Simulation summary

According to r²SCAN, cubic TbRuGa3 in Pm-3m has a shear elastic modulus of 66.4 GPa, a modulus of elasticity of 169 GPa, a Poisson's ratio σ of 0.27, a ρ of 8.96 g/cm^3, a bulk modulus (K) of 122 GPa and a universal anisotropy of 0.40.
According to r²SCAN, hexagonal ErZnGa in P63mc has a plasma energy ħω_p of 2.6 eV, an RMS Fermi speed of 0.68 ×10⁶ m/s, a density of states at the Fermi level for both spins of 0.11 per eV per atom, an EPC constant λ of 0.10, an electron–phonon transport coupling constant λ_tr of 0.10 and a λ_tr-weighted median phonon energy of 16 meV.
At the r2SCAN and r2SCAN+rVV10 level, In2TeSe2 in I41md (remark: signs depend on the cell's orientation) shows an electronic contribution to the electro-optic coefficient r33 of -1.95 pm/V, an electronic contribution to the electro-optic coefficient r51 of 0.44 pm/V and an electronic contribution to the electro-optic coefficient r13 of 0.41 pm/V.
According to r2SCAN+U+rVV10, monoclinic TlTi2Cl6 in C2/m has a μ_Ti of 1.19 μ_B.
At the r²SCAN level, orthorhombic SrCuF4 in Pnma shows a total magnetic moment per atom of 0.00 μ_B/atom.
At the r2SCAN+rVV10 level, monoclinic Tl3Pr2AcS6 in C2/m shows an electron m* at 2° relative to the a axis of 0.65 m_e, an electron mass parallel to the b-axis of 0.83 m_e and an electron mass 2° off the ab-plane normal of 3.0 m_e.
At the r2SCAN+rVV10 with HSE06 band edges level, P63mc InN(11-20) on I41/amd TaBO4(100) shows a band offset VBM(InN) − VBM(TaBO4) of 2.24 eV and a band offset CBM(InN) − CBM(TaBO4) of -2.37 eV.
At the r²SCAN level, tetragonal CrAgAu6 in P4/mmm shows a single-crystal elastic constant C11 of 162 GPa, a single-crystal elastic constant C12 of 127 GPa, a single-crystal elastic constant C13 of 129 GPa, a single-crystal elastic constant C33 of 161 GPa, a single-crystal elastic constant C44 of 34.7 GPa and a single-crystal elastic constant C66 of 33.1 GPa.
At the MACE-MPA-0+D3(BJ) (machine-learned potential) level, InSiTe3 in P-31m (-0.8% uniaxial strain along [1-100]) (remark: without LO-TO splitting) shows a highest-frequency Γ mode without LO–TO splitting of 492 cm⁻¹.
At the r2SCAN+rVV10 level, rhombohedral AlSiS in R-3m shows a formation energy from the elements of -0.68 eV/atom.
At the r²SCAN level, rhombohedral ordered In0.5Ga0.5F3 in R-3 shows a F_vib(50 K) of 54 meV/atom, a F_vib(100 K) of 52 meV/atom, a F_vib(200 K) of 40 meV/atom, a F_vib(298 K) of 20 meV/atom, a F_vib(600 K) of -81 meV/atom and a F_vib(1000 K) of -271 meV/atom.
At the r²SCAN level, orthorhombic Nb12CuAl3 in Pmmm shows an EFG V_zz (Cu) of -1.15 ×10²¹ V/m², a Cu quadrupolar asymmetry parameter η_Q of 0.63, an unsigned quadrupole coupling constant (QCC) of Cu of 6.14 MHz and a highest ν_NQR(Cu) of 3.27 MHz.